First-principles data

When LiNCO (R3m) is calculated with PET-MAD-S 1.6 (machine-learned potential), the unit cell volume (hexagonal axes, 12 atoms) is 129.4 Å³.